First-principles data

cesium thallium tantalum oxide (CsTl$_2$TaO$_4$) [Cm, monoclinic] | LDA (remark: doubtful: it includes the strain energy of another functional's geometry) | formation energy per atom -2.0 eV per atom